DFT results

With LDA, we obtain for MoRuSi [No. 187] a volume of the conventional unit cell (Z = 1) of 40.45 Å³.
With PBE+D3(BJ), we obtain for MgSiN2 [R3m] a unit cell volume (hexagonal axes, Z = 3) of 129.4 Å³.
With Vashishta (force field), we obtain for 2H-CSi a cell volume V (4 atoms) of 40.69 Å³.
Calculations on Ca<sub>3</sub>Mg<sub>4</sub>Y<sub>2</sub> [No. 164] with PBEsol yield a unit-cell volume of 265.9 Å³ and a number of atoms in the cell of 9.
With mBEEF, we obtain for N<sub>5</sub>Nb<sub>3</sub>Ti<sub>2</sub> [No. 187] (remark: doubtful) a unit cell volume (Z = 1) of 103.6 Å³.
With PET-OMat-S (machine-learned potential), we obtain for Pt5SiP [P4/mmm] a unit cell volume (7 atoms) of 106.8 Å³.
Calculations on LaFeRu [Imma] with r2SCAN yield a volume of the unit cell of 221.6 Å³, a number of formula units Z of 4 and a volume per atom of 18.47 Å³.
Calculations on MnTe<sub>2</sub> [No. 205] with MACE-MPA-0 (machine-learned potential) yield a cell volume (12 atoms) of 300.2 Å³ and a volume per atom of 25.01 Å³.
With r2SCAN, we obtain for CuF<sub>6</sub>KMn [No. 10] a volume of the conventional unit cell (18 atoms) of 250.4 Å³ and a volume per atom of 13.91 Å³.
Calculations on SnTa<sub>3</sub> [No. 223] with r2SCAN yield a volume of the conventional unit cell of 148.4 Å³ and a number of atoms in the cell of 8.
Calculations on Co<sub>4</sub>NbTa [No. 187] with PBEsol yield a cell volume V of 146.5 Å³ and a number of formula units Z of 2.
With PBEsol, we obtain for spinel Ag<sub>2</sub>O<sub>4</sub>W a unit cell volume of 796.3 Å³ and a number of atoms in the cell of 56.
Calculations on BaOTeZn [No. 186] with r²SCAN+rVV10 yield a volume of the conventional unit cell of 203.4 Å³, a number of atoms in the cell of 8 and a volume per atom of 25.43 Å³.
With PET-OMat-S+D3(BJ) (machine-learned potential), we obtain for fluorite CaF<sub>2</sub> a conventional cell volume of 164.2 Å³ and a number of atoms in the cell of 12.
With HSE06, we obtain for Al<sub>2</sub>CrZn [No. 119] (remark: doubtful: a missing or small moment may come from starting with too little spin, or none) a unit cell volume of 107.5 Å³ and a number of formula units Z of 2.
With WC, we obtain for Hg6SeTe5 [P-4m2] a volume of the unit cell of 406.9 Å³ and a number of atoms in the cell of 12.
Calculations on HISeTi [No. 160] with rVV10 yield a unit cell volume (hexagonal axes) of 231.0 Å³ and a number of atoms in the cell of 12.
Calculations on CoF<sub>7</sub>In [No. 44] with r²SCAN+U+rVV10 yield a unit cell volume of 594.4 Å³, a number of atoms in the cell of 36 and a volume per atom of 16.51 Å³.
Calculations on InMgPt<sub>4</sub> [No. 139] with PBEsol yield a cell volume (Z = 4) of 378.5 Å³ and a volume per atom of 15.77 Å³.
Calculations on Mo<sub>4</sub>TaW [No. 65] with TM yield a volume of the conventional unit cell of 191.5 Å³ and a number of formula units Z of 2.
Calculations on Ba<sub>6</sub>GaGe<sub>2</sub> [No. 71] with r2SCAN yield a conventional cell volume (Z = 4) of 1515 Å³ and a volume per atom of 42.09 Å³.
Calculations on MgCu2-type SrAl2 [Fd-3m] with PBEsol+D3(BJ) yield a unit cell volume (Z = 8) of 526.7 Å³ and a volume per atom of 21.95 Å³.
Calculations on Sn4SSe2Te [Pm] with LDA yield a cell volume V (8 atoms) of 211.2 Å³ and a volume per atom of 26.40 Å³.
Calculations on PmZn<sub>6</sub> [No. 139] with r2SCAN yield a unit-cell volume (Z = 2) of 230.9 Å³.